Computed values

IrLaSbO$_6$ [P312, trigonal] by SCAN (remark: doubtful: it includes the strain energy of another functional's geometry) → energy of formation -2.02 eV per atom
VBiPbO$_5$ [C2/m, monoclinic] by DFT-HSE06 → calculated band gap 3.69 eV
thortveitite-type Mn$_2$As$_2$O$_7$ by r²SCAN+U → elastic constant (C44) 62.4 GPa, elastic constant (C55) 49.0 GPa, elastic constant (C66) 35.8 GPa, elastic constant (C15) 9.4 GPa, elastic constant (C25) 19.0 GPa, elastic constant (C35) 9.6 GPa
Co$_2$Ti$_5$Ta [P$\bar{4}$m2, tetragonal] by EAM (force field) (remark: without LO-TO splitting) → top optical phonon 454 cm⁻¹
TiTaO4 [P2/c] by DFT-r2SCAN → energy of formation -3.14 eV per atom
NpMnKCl$_6$ [P$\bar{3}$1c, trigonal] by DFT-HSE06 → calculated band gap 3.76 eV
Be2Mn2Al3Rh5Se16 [P2/m] by DFT-HSE06 → calculated least direct gap 1.41 eV
Mg(10$\bar{1}$0) [P6$_3$/mmc] deposited on Cr$_5$B$_3$(112) [I4/mcm] by r²SCAN+rVV10 → work of separation 2.90 J/m², shortest distance across 2.38 Å, contact potential -1.30 eV
non-crystalline ZrAlO (atomic ratio Zr:Al:O = 18.2:18.2:63.6), native O interstitial, mean over sites by DFT-HSE06 (remark: this method failed its lab check; a learned potential made the glass) → transition level above valence band (+1/0) 0.81 eV, transition level below conduction band (+1/0) 4.46 eV, transition level above valence band (0/-1) 2.33 eV, transition level below conduction band (0/-1) 2.95 eV, transition level above valence band (-1/-2) 1.79 eV, transition level below conduction band (-1/-2) 3.49 eV
Co2NiAl [P4/mmm], -1% uniaxial strain along [110] by DFT-HSE06 → lowest optical phonon at the zone centre (negative if imaginary) 174.7 cm⁻¹
SnWO4 [P213], (110) surface, ending in SnO over O, from the bulk band edges by DFT-r2SCAN → surface ionization energy 6.72 eV
Ag2AlBSe4 [I-4] by r²SCAN+D3(BJ) → hole mass (harmonic mean over directions) 0.774 m_e
KFrI$_2$ [R$\bar{3}$m, rhombohedral], +3% biaxial strain in the (0001) plane by PET-MAD-S 1.6 (machine-learned potential) → energy relative to the unstrained cell 3.133 meV/atom, mean in-plane stress, positive in tension 0.227 GPa
CoRhTe6 [R-3] by DFT-r2SCAN → field gradient Vzz (Te) 20.1 ×10²¹ V/m², field gradient's asymmetry (Te) 0.87
WVO$_4$ [I4$_1$md, tetragonal], (110) facet, top layer 2 O, then VW by r²SCAN+U → tensile surface stress averaged over directions 2.4 N/m
Cu$_{17}$IrP$_9$ [I$\bar{4}$m2, tetragonal] by DFT-r2SCAN → calculated band gap 0.00 eV